First-principles data

| compound | space group | case | method | remark | result | measured |
|---|---|---|---|---|---|---|
| MnNi4Sb | F-43m, no. 216 | - | r2SCAN | - | E_f -0.05 eV/atom | - |
| FeCo2RhIr4 | I4/mmm, no. 139 | - | r2SCAN | - | ρ 16.42 g/cm3; energy relative to competing phases 65 meV/atom; atomisation energy per atom 6.01 eV/atom; N(EF) 0.85 per eV per atom | - |
| RbPbSb | P63mc | - | HSE06 | - | calculated Eg^dir 0.81 eV | - |
| CaLa2PtGe2 | Pnma, no. 62 | (102) face | r2SCAN | - | surface energy γ 0.85 J/m^2 | - |
| SrCu2O3 | Cmmm, no. 65 | - | PET-OMat, quasi-harmonic to first order (on a structure that the potential relaxed and DFT didn't) | - | orientationally averaged coefficient of linear thermal expansion α at 300 K from a machine-learned interatomic potential 11.1 ppm/K; linear thermal expansivity α averaged over 300–1000 K with a machine-learned force field 12.3 ppm/K; a-axis CTE at 300 K (MLIP) 17.8 ppm/K; linear thermal expansion coefficient along the b axis at 300 K from a machine-learned potential 3.2 ppm/K; MLIP-predicted c-axis CTE at 300 K 12.4 ppm/K | - |
| Sc2Hf5O13 | P1, no. 1 | - | r2SCAN | - | ρ 8.72 g/cm3; energy relative to competing phases 47 meV/atom; atomisation energy per atom 7.61 eV/atom | - |
| PbThF6 | P-6, no. 174 | - | r2SCAN+rVV10 | - | ρ 6.96 g/cm3; atomisation energy per atom 5.61 eV/atom | - |
| La3SbSe3 | C2, no. 5 | - | HSEsol | - | calculated Eg^dir 0.85 eV; ρ 6.76 g/cm3 | - |
| zinc-blende GaSb | F-43m | +2.25% uniaxial strain along [111], other dimensions held | r2SCAN | - | strain energy per atom 4.581 meV/atom; σ (uniaxial, tension positive) 2.370 GPa | - |
| BaIn6Ge2 | P4/mmm, no. 123 | - | r2SCAN | - | average volume per atom 26.9 Å^3/atom | - |
| VNiP | P-62m | - | a learned potential, quasi-harmonic to first order, on a structure that the potential relaxed and DFT didn't | - | orientationally averaged coefficient of linear thermal expansion α at 300 K from a machine-learned interatomic potential 9.4 ppm/K; linear thermal expansivity α averaged over 300–1000 K with a machine-learned force field 10.4 ppm/K; Grüneisen parameter γ at 300 K (MLIP) 1.86; constant-volume temperature derivative of pressure at 300 K from a machine-learned force field 5.75 MPa/K; a-axis CTE at 300 K (MLIP) 11.1 ppm/K; linear thermal expansion coefficient along the b axis at 300 K from a machine-learned potential 11.1 ppm/K | - |
| Hf3NbN4 | R-3m, no. 166 | -3% biaxial strain in (0001), no Poisson relaxation | PBE | doubtful | average DOS within approximately ±0.2 eV of the Fermi level 0.337 states/eV per atom; strain energy per atom 44.18 meV/atom | - |
| KAgTe2 | P4/nmm, no. 129 | - | r2SCAN | - | ρ 5.28 g/cm3; energy relative to competing phases 10 meV/atom; atomisation energy per atom 2.65 eV/atom; N(EF) 0.40 per eV per atom | - |
| CdGeI6 | P312, no. 149 | atomically thin sheet, 3 monolayers | PBE+D3(BJ) | - | cleavage energy 0.22 J/m^2 | - |
| GaAcO3 | R-3c | (02-21) surface | r2SCAN | - | surface energy γ 1.42 J/m^2 | - |
| ordered Sc0.5In0.5N | P-4m2, no. 115 | - | PBE | - | θD^el 400.6 K | - |
| YIr2P2 | P-3m1, no. 164 | - | PBEsol, quasi-harmonic to first order | - | αL (directional mean, 300 K, PBEsol) 7.4 ppm/K; mean linear CTE (300–1000 K, PBEsol) 8.0 ppm/K; GGA-PBEsol mean Grüneisen coefficient at 300 K 1.63; PBEsol thermal pressure coefficient at 300 K 3.63 MPa/K | - |
| CoCuAl3 | P3m1 | - | EAM (force field) | without LO-TO splitting | maximum zone-center phonon frequency (no LO-TO splitting) 320 cm^-1 | - |
| K2ZrMoN4 | I-4, no. 82 | - | r2SCAN | - | average volume per atom 18.5 Å^3/atom | - |
| Cs2AgBiCl6 double perovskite | Fm-3m, no. 225 | at p = 1 GPa | LDA | - | direction-averaged hole mass mh (harmonic mean) 0.365 m_e | - |
| B1 KBr | - | - | GW (G₀W₀@PBEsol) | - | calculated band gap 7.09 eV | band gap = 7.4 eV (rock salt, mostly low-temperature values) |
| Gd6CoTe2 | P-62m, no. 189 | - | PBE | - | average volume per atom 27.4 Å^3/atom | - |
| ordered In0.5Al0.5P0.5As0.5 | Pmm2, no. 25 | under biaxial strain of -1.5% in the (001) plane | r2SCAN+D4 | - | me* 0.30 m_e | - |
| calcite-type CdCO3 | - | uniaxial strain ∥ [0001]: +1.5% | PBEsol | - | lowest ω_opt(Γ) (< 0 if imaginary) 89.34 cm^-1; average κL at 300 K 3.816 W/m·K; lattice contribution to the c-axis thermal conductivity at 300 K 3.644 W/m·K; isotopically pure lattice thermal conductivity κ_pure at 300 K, averaged over x, y and z 3.853 W/m·K | - |